DFT results

Sc3Ga5O12 [Ia-3d], N on O's site by r2SCAN with HSE06 band edges (remark: further charges may be stable) -> emission bandwidth at 300 K for electron capture by a center of charge 0 0.72 eV
Ag₄Au₅Zn [P4/mmm] by r2SCAN -> N_4d(E_F) of Ag in states/(eV·Ag atom) 0.041, N_5d(E_F) of Au in states/(eV·Au atom) 0.083, N_3d(E_F) of Zn in states/(eV·Zn atom) 0.006
Li₂AgScI₆ [R3] by r2SCAN+rVV10 -> electron eff. mass (ab plane) 3.1 m_e
InAlAs₂(112̄0) surface [P3m1], d_slab = 12.4 Å by PBEsol -> surface formation energy 0.6 J/m2
YSnF₇(1 0 1̄) surface [P2₁/c], top layer YF₂, then 3 F, from the bulk band edges by HSE06 -> E_vac − E_CBM 3.1 eV
Y₄AlSi₃ [Pmm2] by r2SCAN -> avg. Bader vol. (Y) 17.3 Å³, avg. Bader vol. (Al) 23.9 Å³, avg. Bader vol. (Si) 29.2 Å³
Sr₂FeO₃Br [P4/nmm], 600 K by r2SCAN+U+rVV10 -> force from third-order IFCs as % of that from second-order IFCs at classical thermal displacements 23, percent of heat-carrying phonon scattering due to four-phonon processes 16, percentage of lattice thermal conductivity from wave-like tunnelling 18
CaNi₂As₂ [P3̄m1] by r2SCAN -> reflectance (λ = 450 nm) 35 %, reflectance (λ = 550 nm) 57 %, reflectance (λ = 633 nm) 57 %, reflectance (λ = 650 nm) 57 %
MnPtF₆ [R3̄] by GW (G0W0 from r2SCAN) -> theoretical minimum direct band gap 3.61 eV, bandgap calculated with spin–orbit coupling (SOC) 3.57 eV, renormalisation factor Z at the valence-band maximum 0.62, spectral weight of the quasiparticle peak at the CBM 0.70
Ru₂GeO [R3m] by HSE06 -> frequency of the lowest Γ-point optical mode (negative values denote imaginary frequencies) 44.41 cm^-1
Y₂RhPt [Pmc2₁] by r2SCAN -> L* value 77, CIELAB red-green coordinate a* 2, yellowness (b*) -1, chroma C* 2
PuGa₂ [P6/mmm] by r2SCAN -> gallium electric field gradient (V_zz) 0.40 ×10²¹ V/m², η of the EFG at Ga 0.00, Ga quadrupolar coupling magnitude 1.67 MHz, highest Ga NQR frequency 0.835 MHz
B4 magnesium selenide by r2SCAN+rVV10 -> Bader partial charge averaged over Mg sites 1.65 e, Bader partial charge averaged over Se sites -1.65 e
Mg8Au2In [C2/m] by r2SCAN -> closest Mg–Au contact distance 2.65 Å, closest Mg–In contact distance 3.01 Å
CaMg₂N₂(0001) on CaAgAs(0001) by r2SCAN+rVV10 -> work of separation W_sep 0.72 J/m2, shortest distance across the interface 2.43 Å, dipole-induced potential shift at the interface -0.30 eV
molybdenum dinitride [P6̄m2] by PBEsol+DMFT -> largest paramagnetic-state d-shell local moment at long times 0.024 μB, largest instantaneous d-shell magnetic moment 1.658 μB